La2Pt2Zn3 (C2/m) / r2SCAN / DOS at EF with SOC: 0.45 per eV per atom / cohesive energy including spin-orbit coupling: 4.01 eV atom⁻¹
TiNi5Pt6 (Cmmm) / r2SCAN / DOS at EF with SOC: 0.82 per eV per atom / cohesive energy including spin-orbit coupling: 5.22 eV atom⁻¹
Y5IrAg4 (P4/mmm) / r2SCAN / DOS at EF with SOC: 0.66 per eV per atom
W3Ni2Ir2 (Cmmm) / r2SCAN / DOS at EF with SOC: 0.56 per eV per atom / cohesive energy including spin-orbit coupling: 6.52 eV atom⁻¹